Compound  Space group  Functional  Conventional cell volume [Å³]  Number of atoms in the cell  Volume per atom [Å³]
beta-cristobalite O2Si  I-42d  DFT-PBEsol  184.0  12  15.33